At the r2SCAN+U+rVV10 level, BaNi3Co2O10 in C2/m shows a unit cell volume (Z = 2) of 415.7 Å³ and a volume per atom of 12.99 Å³.
At the DFT (PBE) level, SrCa4La3 in Im-3m shows a unit cell volume (16 atoms) of 644.3 Å³.
At the r2SCAN+D3(BJ) level, ordered GaP0.75As0.25 in P-4m2 shows a unit cell volume of 166.7 Å³ and a number of atoms in the cell of 8.
At the DFT (r2SCAN) level, La3Al15Zr5O37 in Cc (remark: doubtful: the cell isn't fully relaxed) shows a unit cell volume (Z = 4) of 2665 Å³.
According to DFT (r2SCAN), Y3Mg3AuAl2 in P-62m has a unit cell volume (Z = 1) of 209.7 Å³.
At the DFT (r2SCAN) level, Y2MnCo3Ge4 in P-4m2 shows a unit cell volume of 163.3 Å³ and a number of formula units Z of 1.
According to DFT (r2SCAN), AuSnSb in F-43m has a unit cell volume of 312.8 Å³ and a number of formula units Z of 4.
According to DFT (PBE), Ge has a unit cell volume (8 atoms) of 191.7 Å³ and a volume per atom of 23.97 Å³.